First-principles data

Q: What does rVV10 give for PPbF7 in P-1?
A: The cell volume V (Z = 2) is 228.1 Å³.

Q: What does DFT-PBE give for Zn2CaSb2 in P-3m1?
A: The cell volume V is 130.1 Å³, the number of atoms in the cell is 5 and the volume per atom is 26.02 Å³.

Task: estimate the DFT-r2SCAN result for AlGaNa2O4 in I-4.
Answer: cell volume V 199.8 Å³ and number of atoms in the cell 16

Q: What does r2SCAN+D3(BJ) give for HfSeTe in P3m1?
A: The cell volume V (Z = 3) is 251.6 Å³.

Q: What does BEEF-vdW give for calcite CaCO3 in R-3c?
A: The cell volume V (hexagonal axes) is 386.1 Å³ and the number of formula units Z is 6.

Task: estimate the revPBE+D3 result for MnP-type RhGe.
Answer: cell volume V (Z = 4) 117.1 Å³ and volume per atom 14.64 Å³

Task: estimate the DFT-HSE06 result for Bi2ZnBa2 in Ibam.
Answer: cell volume V 760.0 Å³ and number of formula units Z 4

Q: What does DFT-r2SCAN give for RuTc(PO4)3 in R-3?
A: The cell volume V (hexagonal axes, 102 atoms) is 1330 Å³.